Simulation summary

Q: What does DFT-r2SCAN give for Ni₂InRuO₆ (R3)?
A: The net moment is 1.0 μB/formula unit.

Task: estimate the DFT-r2SCAN result for TaV5Mo2 (I4/mmm).
Answer: net moment 2.27 μB/formula unit